compound; symmetry; theory; result
Pb3SeTe2; P-3m1; r2SCAN+rVV10; "unit cell volume 194.0 Å³; number of formula units Z 1"
aktashite (As4Cu6Hg3S12); -; DFT-HSE06; unit cell volume (hexagonal axes, Z = 3) 1558 Å³
Co2PtNi; I4/mmm; DFT-r2SCAN; "unit cell volume 96.31 Å³; number of formula units Z 2"
tin cadmium oxide SnCdO2; P21/m; r2SCAN+D3(BJ); unit cell volume (Z = 2) 134.1 Å³
Be2CdZn2Te5; R3m; SevenNet-l3i5 (machine-learned potential); "unit cell volume (hexagonal axes) 847.0 Å³; number of formula units Z 3; volume per atom 28.23 Å³"
Lu2Si2O7; C2/m; DFT-PBE; "unit cell volume 279.0 Å³; number of formula units Z 2"
Pd; Fm-3m; DFT (LDA); "unit cell volume 56.41 Å³; number of atoms in the cell 4"
C2H5F6N2Sb; P21/c; r2SCAN+D3(BJ); unit cell volume (64 atoms) 692.1 Å³
calcium platinum oxide Ca2PtO4; Cmmm; DFT-PBEsol; "unit cell volume (Z = 2) 200.1 Å³; volume per atom 14.29 Å³"
Mg2Sn3; R-3m; DFT-r2SCAN; "unit cell volume (hexagonal axes) 370.8 Å³; number of formula units Z 3; volume per atom 24.72 Å³"
WC-type ZrSe; P-6m2; HISS; "unit cell volume 39.32 Å³; number of atoms in the cell 2"
Rb3K2CuAsP; R3m; DFT-HSE06; unit cell volume (hexagonal axes, Z = 3) 777.4 Å³
BrH3Si; Cmc21; PBE+D3; unit cell volume (20 atoms) 340.8 Å³
yttrium cobalt indium silicide Y6CoInSi; Immm; DFT-r2SCAN; "unit cell volume 947.2 Å³; number of atoms in the cell 36"
C8H16N2O4; P21; r2SCAN+rVV10; unit cell volume (60 atoms) 501.0 Å³
Hg4STe4Zn; Imm2; PET-MAD-S 1.6 (machine-learned potential); "unit cell volume 638.2 Å³; number of formula units Z 2"
LiBeP; P4/nmm; r2SCAN+rVV10; "unit cell volume (6 atoms) 77.88 Å³; volume per atom 12.98 Å³"
Ga4BNP4; R3m; HISS; "unit cell volume (hexagonal axes) 491.4 Å³; number of atoms in the cell 30; volume per atom 16.38 Å³"
InZr3F13; R-3m; r2SCAN+rVV10; unit cell volume (hexagonal axes, 102 atoms) 1483 Å³
cobalt nickel arsenide CoNiAs; P-62m; AM05; "unit cell volume (9 atoms) 104.7 Å³; volume per atom 11.63 Å³"
InAlN2; Cm; DFT-PBE; "unit cell volume 315.6 Å³; number of atoms in the cell 24"
barium titanium telluride BaTiTe3; P63/mmc; DFT-r2SCAN; "unit cell volume 326.0 Å³; number of formula units Z 2; volume per atom 32.60 Å³"
sodium lithium zinc oxide NaLiZnO2; C2/m; DFT-HSE06; unit cell volume (20 atoms) 231.6 Å³
intermetallic PdAuCu2; R3m; DFT-HSE06; "unit cell volume (hexagonal axes) 172.6 Å³; number of formula units Z 3"
sodium bismuth sulfide NaBiS2; R-3m; revTPSS; unit cell volume (hexagonal axes, 12 atoms) 286.9 Å³
intermetallic NbNi5Pd3; Imm2; DFT-PBEsol; "unit cell volume (Z = 2) 225.0 Å³; volume per atom 12.50 Å³"
C15 HfZn2; Fd-3m; DFT-r2SCAN; "unit cell volume 386.3 Å³; number of formula units Z 8; volume per atom 16.09 Å³"
potassium manganese telluride KMnTe2; I-4m2; DFT-r2SCAN; "unit cell volume 269.0 Å³; number of formula units Z 2"
strontium lanthanum copper oxide SrLa2CuO5; C2/m; DFT-r2SCAN; unit cell volume (144 atoms) 2160 Å³
intermetallic TaTi2Nb12; I4/m; r2SCAN+SOC; "unit cell volume 536.3 Å³; number of formula units Z 2; volume per atom 17.88 Å³"
rock-salt SSn; Fm-3m; DFT-PBE; "unit cell volume 200.1 Å³; number of atoms in the cell 8"
antifluorite Mg2Si; -; SCAN; unit cell volume (12 atoms) 253.5 Å³